When Sr [Im-3m, cubic] is calculated with DFT-PBEsol, the mean linear thermal expansion coefficient at 300 K is 26.42 10⁻⁶/K, the mean Grüneisen parameter at 300 K is 1.229, the heat capacity at constant pressure at 300 K is 26.30 J/(mol K) and the entropy at 298.15 K is 54.80 J/(mol K). In experiments on Sr (Fm-3m), the linear thermal expansion coefficient is 23 10⁻⁶/K, the Grüneisen parameter is 1.1 (298 K, approximate) and the heat capacity is 26.3 J/(mol K) (298 K). In experiments on Sr (α, Fm-3m), the standard entropy is 52.3 J/(mol K) (298 K).
When Zr2Au3 [P4/nmm, tetragonal] is calculated with DFT (r2SCAN), the energy above hull is 20 meV/atom, the cohesive energy is 4.96 eV/atom, the states at Fermi level is 0.41 per eV per atom, the unenhanced Sommerfeld coefficient is 4.80 mJ/(mol K²), the density is 13.36 g/cm³ and the formation energy with spin-orbit coupling is -0.656 eV/atom.
When Li2PuPd2P2 [R-3m, rhombohedral] is calculated with DFT (r2SCAN), the energy above hull is 0.0 meV/atom, the cohesive energy is 4.01 eV/atom, the states at Fermi level is 0.61 per eV per atom, the unenhanced Sommerfeld coefficient is 10.01 mJ/(mol K²), the density is 7.91 g/cm³ and the formation energy with spin-orbit coupling is -0.957 eV/atom.
We ran DFT (r2SCAN) on cubic ZrOS and found that its isochoric heat capacity (50 K) is 7.5 J/(mol K), its isochoric heat capacity (100 K) is 26.4 J/(mol K), its isochoric heat capacity (200 K) is 51.0 J/(mol K), its isochoric heat capacity (298 K) is 61.5 J/(mol K), its isochoric heat capacity (600 K) is 71.1 J/(mol K) and its isochoric heat capacity (1000 K) is 73.5 J/(mol K).
We ran DFT-PBEsol on LaInAl2N4 [I-4] and found that its lowest optical phonon at the zone centre (negative if imaginary) is 152.0 cm⁻¹, its mean linear thermal expansion coefficient at 300 K is 0.638 10⁻⁶/K, its mean Grüneisen parameter at 300 K is 0.082, its heat capacity at constant pressure at 300 K is 147.04 J/(mol K) and its entropy at 298.15 K is 150.88 J/(mol K).
When Mg4Ni2Sn5 [P2/m, monoclinic] is calculated with DFT (r2SCAN), the energy above hull is 139 meV/atom, the cohesive energy is 3.03 eV/atom, the states at Fermi level is 0.34 per eV per atom, the unenhanced Sommerfeld coefficient is 8.7 mJ/(mol K²), the density is 5.87 g/cm³ and the formation energy with spin-orbit coupling is -0.081 eV/atom.
We ran DFT (r2SCAN) on Cu5Cl7 [P-1, triclinic] and found that its energy above hull is 31 meV/atom, its cohesive energy is 3.05 eV/atom, its states at Fermi level is 0.40 per eV per atom, its unenhanced Sommerfeld coefficient is 11.3 mJ/(mol K²) and its density is 3.79 g/cm³.
We ran DFT (r2SCAN) on Mg5HfIr6 [Cmmm, orthorhombic] and found that its energy above hull is 34 meV/atom, its cohesive energy is 5.34 eV/atom, its states at Fermi level is 0.34 per eV per atom, its unenhanced Sommerfeld coefficient is 9.7 mJ/(mol K²), its density is 13.27 g/cm³ and its formation energy with spin-orbit coupling is -0.518 eV/atom.
We ran DFT-PBEsol on GaAl2PAs2 [P3m1, trigonal] and found that its lowest optical phonon at the zone centre (negative if imaginary) is 61.34 cm⁻¹, its mean linear thermal expansion coefficient at 300 K is 4.034 10⁻⁶/K, its thermal expansion coefficient across the c axis at 300 K is 3.930 10⁻⁶/K, its thermal expansion coefficient along the c axis at 300 K is 4.240 10⁻⁶/K, its mean Grüneisen parameter at 300 K is 0.553 and its heat capacity at constant pressure at 300 K is 132.42 J/(mol K).
When LaRhIrSi2 [I-4m2, tetragonal] is calculated with DFT (r2SCAN), the energy above hull is 0.0 meV/atom, the cohesive energy is 6.30 eV/atom, the states at Fermi level is 0.37 per eV per atom, the unenhanced Sommerfeld coefficient is 4.40 mJ/(mol K²), the density is 9.23 g/cm³ and the formation energy with spin-orbit coupling is -1.128 eV/atom.
When V3PtC [Pm-3m] is calculated with DFT (r2SCAN), the energy above hull is 70 meV/atom, the cohesive energy is 6.01 eV/atom, the states at Fermi level is 0.57 per eV per atom, the unenhanced Sommerfeld coefficient is 6.75 mJ/(mol K²), the density is 9.60 g/cm³ and the formation energy with spin-orbit coupling is -0.544 eV/atom.
We ran r2SCAN+rVV10 on RbYTe2 [P6_3/mmc, hexagonal] and found that its vibrational entropy (50 K) is 32.8 J/(mol K), its vibrational entropy (100 K) is 82.0 J/(mol K), its vibrational entropy (200 K) is 144.4 J/(mol K), its vibrational entropy (298 K) is 183.2 J/(mol K), its vibrational entropy (600 K) is 252.0 J/(mol K) and its vibrational entropy (1000 K) is 302.8 J/(mol K).
We ran DFT (r2SCAN) on In5Sb [Amm2, orthorhombic] and found that its cohesive energy is 2.42 eV/atom, its states at Fermi level is 0.37 per eV per atom, its unenhanced Sommerfeld coefficient is 5.22 mJ/(mol K²), its density is 7.02 g/cm³ and its formation energy with spin-orbit coupling is 0.000 eV/atom.
We ran r2SCAN+U on MgV4O9 [P4/n, tetragonal] and found that its vibrational entropy (50 K) is 13 J/(mol K), its vibrational entropy (100 K) is 55 J/(mol K), its vibrational entropy (200 K) is 157 J/(mol K), its vibrational entropy (298 K) is 246 J/(mol K), its vibrational entropy (600 K) is 449 J/(mol K) and its vibrational entropy (1000 K) is 616 J/(mol K).
When WRh [Pmma, orthorhombic] (+1.2% biaxial strain in the (010) plane) is calculated with PBEsol+DMFT, the electronic heat capacity coefficient γ is 3.598 mJ/(mol K²).
We ran r2SCAN+rVV10 on K2Cu2Br7 [C2/m, monoclinic] and found that its energy above hull is 74 meV/atom, its cohesive energy is 2.75 eV/atom, its states at Fermi level is 0.41 per eV per atom, its unenhanced Sommerfeld coefficient is 10.6 mJ/(mol K²) and its density is 4.18 g/cm³.